Calculated properties

According to r²SCAN+rVV10, triclinic C18H26N4O12Zn [#2] has a computed minimum vertical gap between the valence and conduction bands of 3.12 eV.
According to hybrid DFT (HSE06), monoclinic sodium antimonite (NaSbO2) [#15] has a computed minimum vertical gap between the valence and conduction bands of 2.38 eV, a computed band gap with SOC of 2.33 eV and a computed minimum direct band gap with spin-orbit coupling of 2.39 eV.
According to hybrid DFT (HSE06), monoclinic Rb2TlSb [#11] has a computed minimum vertical gap between the valence and conduction bands of 0.90 eV, a computed band gap with SOC of 0.81 eV and a computed minimum direct band gap with spin-orbit coupling of 0.82 eV.
At the hybrid DFT (HSE06) level, RbMg(CO3)F [P-62m] shows a computed minimum vertical gap between the valence and conduction bands of 6.80 eV and a computed band gap with SOC of 6.78 eV.
According to r²SCAN+U, trigonal BaMnFe3ScO8 [#143] has a computed minimum vertical gap between the valence and conduction bands of 2.48 eV.
At the hybrid DFT (HSE06) level, monoclinic ordered LaGa0.5Al0.5O3 [#14] shows a computed minimum vertical gap between the valence and conduction bands of 5.80 eV, a computed band gap with SOC of 5.76 eV, a density of 6.92 g cm⁻³ and an energy relative to the most stable decomposition products of 14 meV/atom.
At the hybrid DFT (HSE06) level, tetragonal lithium calcium germanate (Li2CaGeO4) [#121] shows a computed minimum vertical gap between the valence and conduction bands of 6.24 eV.
According to r²SCAN+U, triclinic Ni3Fe4(PO4)6 [#2] has a computed minimum vertical gap between the valence and conduction bands of 2.43 eV.
According to r²SCANh, rhombohedral arsenic(III) iodide (AsI3) [#148] (geometry optimized at the r²SCAN+rVV10 level) has a computed minimum vertical gap between the valence and conduction bands of 2.90 eV.
At the hybrid DFT (HSE06) level, α-quartz GeO2 [P3121] shows a computed minimum vertical gap between the valence and conduction bands of 5.52 eV and a computed band gap with SOC of 5.46 eV. Experiment gives it a band gap of 6.6 eV (hexagonal, quartz type).
According to r²SCAN+U+rVV10, monoclinic KAgMoBr6 [#15] has a computed minimum vertical gap between the valence and conduction bands of 0.34 eV.
According to HSEsol, cubic potassium manganese trifluoride has a computed minimum vertical gap between the valence and conduction bands of 5.03 eV.
According to hybrid DFT (HSE06), rhombohedral Cs2MgP2O6 [#166] has a computed minimum vertical gap between the valence and conduction bands of 6.51 eV and a computed band gap with SOC of 6.46 eV.
At the hybrid DFT (HSE06) level, cubic Sm3Au3Sb4 [#220] (remark: 4f levels left out) shows a computed minimum vertical gap between the valence and conduction bands of 1.09 eV, a computed band gap with SOC of 0.81 eV and a computed minimum direct band gap with spin-orbit coupling of 0.96 eV.
According to hybrid DFT (HSE06), orthorhombic calcium hafnate has a computed minimum vertical gap between the valence and conduction bands of 6.17 eV and a computed band gap with SOC of 6.11 eV.
According to hybrid DFT (HSE06), monoclinic Sr2GdBiO6 [#14] has a computed minimum vertical gap between the valence and conduction bands of 3.94 eV and a computed band gap with SOC of 3.59 eV.
At the hybrid DFT (HSE06) level, triclinic C12H9NO4S2 [#2] shows a computed minimum vertical gap between the valence and conduction bands of 4.64 eV and a computed band gap with SOC of 4.56 eV.
At the hybrid DFT (HSE06) level, BaSrTeS [R3m] shows a computed minimum vertical gap between the valence and conduction bands of 2.87 eV, a computed band gap with SOC of 2.08 eV and a computed minimum direct band gap with spin-orbit coupling of 2.75 eV.
At the hybrid DFT (HSE06) level, triclinic C18H12F4I2N2 [#2] shows a computed minimum vertical gap between the valence and conduction bands of 4.33 eV, a computed band gap with SOC of 4.24 eV and a computed minimum direct band gap with spin-orbit coupling of 4.28 eV.
According to hybrid DFT (HSE06), rhombohedral Nd5Pm3N8 [#166] (remark: 4f levels left out) has a computed minimum vertical gap between the valence and conduction bands of 0.59 eV.
According to hybrid DFT (HSE06), triclinic Tl2SiSeS2 [#2] has a computed minimum vertical gap between the valence and conduction bands of 2.61 eV, a computed band gap with SOC of 2.26 eV and a computed minimum direct band gap with spin-orbit coupling of 2.40 eV.
According to hybrid DFT (HSE06), orthorhombic C12H12EuNaO12 [#20] has a computed minimum vertical gap between the valence and conduction bands of 2.29 eV.
At the hybrid DFT (HSE06) level, monoclinic RbTlNiBr4 [#11] shows a computed minimum vertical gap between the valence and conduction bands of 3.08 eV and a computed band gap with SOC of 2.99 eV.
According to hybrid DFT (HSE06), K2Mn3Br8 [C2/m] has a computed minimum vertical gap between the valence and conduction bands of 4.64 eV.